Calculated properties

A silicon–silicon defect pair (Si_Hf–Si_Hf) in tetragonal HfSiO4 [I41/amd, #141] was studied in HSE06 (remark: some electrons of Si_Hf–Si_Hf(-4) may be the host's own; Si_Hf–Si_Hf(-4) may not be converged), where its magnetic moment (q = -4) equals 0 μ_B. cubic La12GeSi6 [Im-3, #204] was studied in r2SCAN, where its bulk modulus B_0 equals 40 GPa. Within r2SCAN, tetragonal Hf2CuIn [P4/mmm, #123] is found to have a Drude plasma energy ħΩ_p of 3.64 eV, a square root of the mean-square Fermi velocity of 3.98 ×10⁵ m/s, a ρλ of 16.3 ×10⁻¹⁶ Ω m², a plasma frequency along the direction where it is lowest of 3.27 eV, a maximum Drude plasma frequency of 3.81 eV and a ρ_0λ along the best axis of 13.7 ×10⁻¹⁶ Ω m². Within r²SCAN+rVV10, a-Lu2O3–Ta2O5 (50 mol% Lu2O3, 50 mol% Ta2O5) (remark: a learned potential made the glass) is found to have a harmonic c_V at 100 K of 0.124 J/(g K), a harmonic c_V at 150 K of 0.177 J/(g K), a harmonic c_V at 200 K of 0.218 J/(g K), a harmonic c_V at 250 K of 0.249 J/(g K), a harmonic c_V at 300 K of 0.272 J/(g K) and a harmonic c_V at 400 K of 0.301 J/(g K). The (031) surface of orthorhombic NiSi2P3 [Imm2, #44] (P-terminated, with 2 P beneath and, on the other side, NiSi2-terminated, with 2 P beneath) was studied in r2SCAN, where its surface energy averaged over both terminations equals 0.96 J m-2 and its average tensile surface stress (τ_11 + τ_22)/2 equals 0.5 N/m. Within r2SCAN, SrCaCu4Ge2 [P-6m2] is found to have a main component V_zz of the EFG tensor at Sr of -5.08 ×10²¹ V/m², an asymmetry parameter of the electric field gradient at Sr of 0.00, an absolute value of the nuclear quadrupole coupling constant of strontium of 37.5 MHz, a maximum strontium nuclear quadrupole resonance (NQR) frequency of 6.25 MHz, a main component V_zz of the EFG tensor at Ca of -1.90 ×10²¹ V/m² and an asymmetry parameter of the electric field gradient at Ca of 0.00. Within DD-r²SCANH, cubic Mg4HfSiO8 [F-43m, #216] is found to have a calculated VBM–CBM gap of 7.96 eV. monoclinic La2CuSnO6 [P21/m, #11] (for T = 300 K) was studied in r2SCAN, where its lattice thermal conductivity κ_L equals 2.8 W/(m·K), its isotopically pure κ_ph equals 2.8 W/(m·K), its lattice thermal conductivity κ_L for 100 nm grains equals 2.1 W/(m·K), its phonon thermal diffusivity equals 1.1 mm²/s, its constant-volume heat capacity equals 2.61 MJ/(m³ K) and its heat-capacity-weighted anharmonic phonon linewidth as a percentage of frequency equals 2.8. A lanthanum–niobium defect pair (La_Zr–Nb_Zr) in monoclinic ZrO2 [P21/c, #14] was studied in HSE06 (remark: the host may rearrange around La_Zr–Nb_Zr(+2)), where its magnetic moment (q = +2) equals 2 μ_B. Within HSE06, the (11-2) surface of monoclinic CuNiO2 [C2/m, #12] (O-terminated, with CuNi beneath, from the bulk band edges) is found to have a surface ionization energy of 5.56 eV. Within r2SCAN, orthorhombic CaMn2PN [Cmcm, #63] (remark: without LO-TO splitting) is found to have a highest Γ-point phonon frequency of 725 cm-1. Within r2SCAN, hexagonal ScRu2 [P63/mmc, #194] is found to have a Sc RMS displacement per axis at 298 K of 0.084 Å and a Ru RMS displacement per axis at 298 K of 0.073 Å. Within HSE06, BaTeCl [Cmce] is found to have a calculated VBM–CBM gap of 1.51 eV. Within r²SCAN+rVV10, monoclinic La6PtAs2Se3 [C2/m, #12] is found to have a DOS at E_F of 0.55 per eV per atom. Within r2SCAN, tetragonal Sc2MgTiC [P4/mmm, #123] is found to have a magnetic moment of 0.00 μB per atom. Within LDA, Cs2HgGeSe4 [I-4] is found to have a calculated minimum direct band gap of 1.029 eV. Within r²SCAN+rVV10 with HSE06 band edges, a substitutional aluminum impurity at the germanium site in chalcopyrite CdGeAs2 (growth conditions giving the lowest defect formation energy) is found to have a formation energy in the 0 charge state with the Fermi level at the valence band maximum of 0.53 eV and a formation energy in the -1 charge state with the Fermi level at the valence band maximum of 0.54 eV. Within r2SCAN, tetragonal ordered SrAu2Ga1.5Al0.5 [P-4m2, #115] is found to have a hyperbolic spectral bandwidth Δ(ħω) of 0.00 eV and an average interband contribution to Im(ε) in the 800–2500 nm range of 38. Within PET-OMat-S (machine-learned potential), SrRhAs [P63/mmc] is found to have a bulk modulus B_0 of 67 GPa. monoclinic Ra2Cu2NpSe5 [C2/m, #12] was studied in r²SCAN+rVV10, where its centre of gravity of the occupied Se 4p states with respect to the top of the valence band equals -2.73 eV. hexagonal Gd5Pt3 [P63/mcm, #193] was studied in r2SCAN, where its local magnetic moment on Pt equals -0.03 μ_B. Within LDA, In5P4As [Imm2] is found to have an average volume per atom of 25.1 Å³/atom. ZrNi4Sn [F-43m] was studied in r2SCAN, where its mean on-site interatomic force constant (IFC) for Zr equals 132 N/m, its mean on-site interatomic force constant (IFC) for Ni equals 140 N/m and its mean on-site interatomic force constant (IFC) for Sn equals 124 N/m. Within r²SCAN+rVV10, (CNS3Br)(AsF6) [P-1] is found to have a n(F 2p) per atom summed over filled states of 5.6 and a centre of gravity of the occupied F 2p states with respect to the top of the valence band of -4.74 eV. Within r2SCAN, monoclinic Ca2YMgSe4 [P2/m, #10] is found to have a main component V_zz of the EFG tensor at Y of 1.16 ×10²¹ V/m², an asymmetry parameter of the electric field gradient at Y of 0.67, a main component V_zz of the EFG tensor at Mg of 0.22 ×10²¹ V/m², an asymmetry parameter of the electric field gradient at Mg of 0.64, an absolute value of the nuclear quadrupole coupling constant of magnesium of 1.06 MHz and a maximum magnesium nuclear quadrupole resonance (NQR) frequency of 0.297 MHz. Within HSE06, monoclinic Sr2PdAg [P21/m, #11] is found to have a density of electronic states g(E) within roughly 0.2 eV on either side of the Fermi level of 0.420 states/eV per atom. tetragonal BeGaAlSe4 [I-4, #82] (-0.8% (001) biaxial strain) was studied in HSE06, where its lowest q = 0 optical phonon frequency ν_opt (minus sign if imaginary) equals 96.10 cm-1. Within r2SCAN, Ce3Al4Si6 [P-3m1] is found to have a n(Si 3p) per atom summed over filled states of 3.0 and a centre of gravity of the occupied Si 3p states with respect to the Fermi energy of -3.36 eV. Within r²SCAN+U, tetragonal Mg30CoFeO32 [P4/mmm, #123] is found to have a local magnetic moment on Co of -2.61 μ_B and a local magnetic moment on Fe of 3.46 μ_B. Within r2SCAN, monoclinic Hf6N5 [C2/m, #12] is found to have a bulk modulus B_0 of 250 GPa. Within r²SCAN+rVV10, monoclinic PbIn2NpCl8 [P2/m, #10] is found to have an E_form of -1.57 eV/atom. Within r²SCAN+U, orthorhombic Sr6Mn3RuO14 [Amm2, #38] is found to have a Sr-4d N(E_F) per eV per Sr atom of 0.002, a Mn-3d N(E_F) per eV per Mn atom of 0.34, a Ru-4d N(E_F) per eV per Ru atom of 0.13 and an O-2p N(E_F) per eV per O atom of 0.041.